DFT results

At the DFT (r2SCAN) level, Pd3Pt2 (I4/mmm) shows a conventional cell volume (10 atoms) of 150.8 Å³ and a volume per atom of 15.08 Å³.
According to DFT (r2SCAN), BaIrIn (P21/c) has a conventional cell volume (Z = 4) of 358.8 Å³ and a volume per atom of 29.90 Å³.